r²SCAN run on Ti6PdC4 (Cmcm) finished: interband ε2 (3 eV) = 15, interband ε2 (5 eV) = 11